Calculated properties

Within DFT-r2SCAN, Zn₂Fr₃F₈ (R3̄m) is found to have a convex hull distance ΔE_hull of 84 meV/atom, a total density of states (TDOS) at E_F of 0.74 per eV per atom, a γ_bare of 22.5 mJ/(mol K²), a D_calc of 5.63 g/cm^3 and a spin-orbit-corrected formation energy per atom of -2.518 eV per atom.
Within r2SCAN+U+rVV10, K3Ag2VCl9 (P-3m1) is found to have a convex hull distance ΔE_hull of 39 meV/atom, a total density of states (TDOS) at E_F of 0.14 per eV per atom, a γ_bare of 5.0 mJ/(mol K²) and a D_calc of 3.06 g/cm^3.